{"formula": "hexagonal ZnRbP", "sg": "P63/mmc, No. 194", "xc": "PET-OMat-S (machine-learned potential)", "unit cell volume (6 atoms) [Å³]": 162.0}
{"formula": "tetragonal Tl2Hg", "sg": "I4/mmm, No. 139", "xc": "r2SCAN+rVV10", "unit cell volume [Å³]": 165.4, "number of atoms in the cell": 6, "volume per atom [Å³]": 27.57}
{"formula": "tetragonal Sn4InPdY2", "sg": "P4/mmm, No. 123", "xc": "PBEsol", "unit cell volume (8 atoms) [Å³]": 183.2}
{"formula": "delafossite FeAgO2", "sg": "R-3m, No. 166", "xc": "r2SCAN+U", "unit cell volume (hexagonal axes) [Å³]": 149.8, "number of atoms in the cell": 12}